Computed values

Sr2MgWO6 (space group Fm-3m)
functional: DFT (r2SCAN)
⟨V_Bader⟩(Sr): 16.0 Å^3
⟨V_Bader⟩(Mg): 4.3 Å^3
⟨V_Bader⟩(W): 8.3 Å^3
⟨V_Bader⟩(O): 13.2 Å^3

RbLiPbCl4 (space group P2_1/m)
functional: r²SCAN+rVV10
⟨V_Bader⟩(Rb): 28.5 Å^3
⟨V_Bader⟩(Li): 3.3 Å^3
⟨V_Bader⟩(Pb): 23.6 Å^3
⟨V_Bader⟩(Cl): 33.2 Å^3

Ag2CdO4 (space group I41/amd)
functional: DFT (r2SCAN)
⟨V_Bader⟩(Ag): 14.3 Å^3
⟨V_Bader⟩(Cd): 17.9 Å^3
⟨V_Bader⟩(O): 13.5 Å^3

Ca2Cu3ZnP4 (space group P-4m2)
functional: DFT (r2SCAN)
⟨V_Bader⟩(Ca): 13.1 Å^3
⟨V_Bader⟩(Cu): 13.1 Å^3
⟨V_Bader⟩(Zn): 13.1 Å^3
⟨V_Bader⟩(P): 20.9 Å^3

LaTiPt2Cu (space group I-4m2)
functional: DFT (r2SCAN)
⟨V_Bader⟩(La): 20.5 Å^3
⟨V_Bader⟩(Ti): 10.9 Å^3
⟨V_Bader⟩(Pt): 25.1 Å^3
⟨V_Bader⟩(Cu): 15.0 Å^3

MgCuAgAu (space group P4/nmm)
functional: DFT (r2SCAN)
⟨V_Bader⟩(Mg): 5.7 Å^3
⟨V_Bader⟩(Cu): 14.7 Å^3
⟨V_Bader⟩(Ag): 19.4 Å^3
⟨V_Bader⟩(Au): 23.8 Å^3

HfTaNb14 (space group Cmmm)
functional: DFT (r2SCAN)
⟨V_Bader⟩(Hf): 16.2 Å^3
⟨V_Bader⟩(Ta): 20.2 Å^3
⟨V_Bader⟩(Nb): 18.3 Å^3

Mn2ScO6 (space group P-31m)
functional: r²SCAN+U
⟨V_Bader⟩(Mn): 6.4 Å^3
⟨V_Bader⟩(Sc): 8.5 Å^3
⟨V_Bader⟩(O): 11.8 Å^3

YAgTe2 (space group P21/c)
functional: r²SCAN+rVV10
⟨V_Bader⟩(Ag): 23.9 Å^3
⟨V_Bader⟩(Y): 16.3 Å^3
⟨V_Bader⟩(Te): 41.8 Å^3

AgZrF6 (space group P-1)
functional: DFT (r2SCAN)
⟨V_Bader⟩(Ag): 15.3 Å^3
⟨V_Bader⟩(Zr): 9.9 Å^3
⟨V_Bader⟩(F): 16.2 Å^3

La2MgIr3P4 (space group P-4m2)
functional: DFT (r2SCAN)
⟨V_Bader⟩(La): 20.0 Å^3
⟨V_Bader⟩(Mg): 5.5 Å^3
⟨V_Bader⟩(Ir): 20.4 Å^3
⟨V_Bader⟩(P): 17.6 Å^3

TaFe3 (space group Fm-3m)
functional: DFT (r2SCAN)
⟨V_Bader⟩(Ta): 14.0 Å^3
⟨V_Bader⟩(Fe): 12.6 Å^3